NaCl-type SrTe by PET-OMat-S (machine-learned potential) → unit-cell volume 304.3 Å³, number of atoms in the cell 8, volume per atom 38.04 Å³
ZnThN₂ (R3̄m, #166) by r2SCAN+rVV10 → unit cell volume (hexagonal axes, Z = 6) 349.7 Å³, volume per atom 14.57 Å³
Sb₃AsNb₄O₁₆ (P1, #1) by MACE-MPA-0 (machine-learned potential) → unit cell volume (24 atoms) 347.8 Å³
Mg₂Zr₂Zn (I4/mmm, #139) by r²SCAN → unit cell volume (10 atoms) 205.8 Å³
CoIr3 (P4/mmm) by r²SCAN → unit cell volume 53.72 Å³, number of formula units Z 1
WCrN (P4/nmm, #129) by GGA-PBE → unit cell volume (Z = 2) 64.83 Å³, volume per atom 10.80 Å³
YAlS₃ (Ama2, #40) by r²SCAN → unit cell volume 529.4 Å³, number of formula units Z 4
Ta (Im3̄m, #229) by SevenNet-0 (machine-learned potential) → conventional cell volume (2 atoms) 36.61 Å³
vacancy-ordered double perovskite Rb₂SnCl₆ (Fm3̄m, #225) by GGA-PBEsol → unit cell volume (36 atoms) 1027 Å³
NbVCoPt (Pmmm, #47) by r²SCAN → cell volume V (4 atoms) 56.96 Å³
LiTaPtHg (F4̄3m, #216) by LDA → volume of the unit cell (16 atoms) 245.6 Å³
ZnAl5 (P4/mmm) by r²SCAN → unit cell volume 94.20 Å³, number of formula units Z 1